Simulation summary

At the an optimally tuned hybrid (PBE-based, with a spin-orbit correction) level, orthorhombic lanthanum scandate (Pnma) shows a calculated smallest vertical gap minus fundamental gap at the optimally tuned hybrid level of 0.00 eV. According to an optimally tuned hybrid (PBE-based, with a spin-orbit correction), TlCd5O7H6F5 (Pm) has a calculated smallest vertical gap minus fundamental gap at the optimally tuned hybrid level of 0.00 eV.